Values from experiment

LaB6 (CaB6 type, Pm-3m, Z = 1) | measured | volume of the conventional unit cell 72.51 Å³